r²SCAN+rVV10 predicts that Fr₂KDyCl₆ (francium potassium dysprosium chloride) [Fm3̄m, #225] has a volume of 34.2 Å³ per atom. MACE-MPA-0 (machine-learned potential) gives ZrTiAg [P4/nmm] a lowest optical phonon at the zone centre (negative if imaginary) of 67.36 cm⁻¹. DFT-r2SCAN gives SrCa₂Au₂ intermetallic [P4/mbm, #127] a daylight through a 10 nm film of 50 %, a width of hyperbolic range of 0.00 eV and a mean interband ε2 from 800 to 2500 nm of 34. DFT-r2SCAN gives TlAgO₂ (thallium silver oxide) [R3̄m, #166] an elastic constant (C11) of 128 GPa, an elastic constant (C12) of 74.0 GPa, an elastic constant (C13) of 82.7 GPa, an elastic constant (C33) of 261 GPa, an elastic constant (C44) of 4.8 GPa and an elastic constant (C14) of 2.6 GPa. DFT-PBEsol predicts that Ta₂NbMo₃ intermetallic [R3̄m, #166] (remark: without LO-TO splitting) has a highest zone-center phonon frequency of 377 cm⁻¹. DFT-r2SCAN predicts that β-lithium gallium oxide has an electrons per atom (filled shells, Ga 4s) of 0.5, a band centre from the valence band top (filled shells, Ga 4s) of -4.85 eV, an electrons per atom (filled shells, Ga 4p) of 0.8, a band centre from the valence band top (filled shells, Ga 4p) of -2.88 eV, an electrons per atom (filled shells, O 2p) of 5.1 and a band centre from the valence band top (filled shells, O 2p) of -1.65 eV. DFT-r2SCAN gives Ga2WN4 [R-3] a bulk modulus of 168 GPa. DFT-r2SCAN gives NbVSb₄ (niobium vanadium antimonide) [Cm, #8] (remark: metallic, and in good metals electrons carry most of the heat) a bulk over shear modulus of 1.22, a longitudinal sound speed of 4.74 km/s, a transverse sound speed of 2.97 km/s, a mean sound speed of 3.27 km/s, a Debye temperature of 348 K and a minimum lattice thermal conductivity of 0.76 W/(m K).